Computed values

Within r2SCAN+rVV10, tetragonal MoO₂(100)/PtF₄(100) is found to have a shortest nearest-neighbour distance across the interface of 1.99 Å and an interface dipole of -3.49 eV.
Within r2SCAN+rVV10, Fm-3m VN(100) on P212121 As2O5(100) is found to have a shortest nearest-neighbour distance across the interface of 1.58 Å and an interface dipole of -2.52 eV.
P6/mmm LaGa2(10-12) on I-42m Cu2ZnSiTe4(001) was studied in r2SCAN+rVV10, where its shortest nearest-neighbour distance across the interface equals 2.37 Å and its interface dipole equals -1.57 eV.
Within r2SCAN+rVV10, Fm-3m Cu(100) on P-1 HfZrO4(001) [baddeleyite (001)] is found to have a shortest nearest-neighbour distance across the interface of 2.02 Å and an interface dipole of 0.29 eV.
Fm-3m LaH2(110) on P-4m2 AlInAs2(112) [zincblende (110)] was studied in r2SCAN+rVV10, where its shortest nearest-neighbour distance across the interface equals 2.78 Å and its interface dipole equals -2.21 eV.
Within r2SCAN+rVV10, Cr₂AlC(0001)/Ca₂Ge(011) is found to have a shortest nearest-neighbour distance across the interface of 2.48 Å and an interface dipole of 2.21 eV.
Within r2SCAN+rVV10, CoSn(0001)/Sr₃P₂O₈(0001) is found to have a shortest nearest-neighbour distance across the interface of 2.56 Å and an interface dipole of 2.32 eV.
Within r2SCAN+rVV10, Ti₅Si₃(10-10)/tetragonal GeO₂(100) is found to have a shortest nearest-neighbour distance across the interface of 1.84 Å and an interface dipole of -2.05 eV.
Im-3m Nb(110) on F-43m ThNiSn(110) was studied in r2SCAN+rVV10, where its shortest nearest-neighbour distance across the interface equals 2.58 Å and its interface dipole equals 1.30 eV.
Within r2SCAN+rVV10, Pb₂ZrTiO₆(100) [perovskite (110)]/NiFe₂O₄(100) [spinel (110)] is found to have a shortest nearest-neighbour distance across the interface of 1.92 Å.
Within r2SCAN+rVV10, Ti₂AlC(0001)/rhombohedral Al₂O₃(0001) is found to have a shortest nearest-neighbour distance across the interface of 2.52 Å and an interface dipole of 1.89 eV.
Within r2SCAN+rVV10, P63/mmc Zn(0001) on Fm-3m SrO(100) is found to have a shortest nearest-neighbour distance across the interface of 2.03 Å and an interface dipole of 2.10 eV.